DFT results

At the DFT-PBEsol level, the Ti-Ni-Pt compound TiNi2Pt2 (space group C2/m) shows a unit cell volume of 131.6 Å³ and a number of atoms in the cell of 10.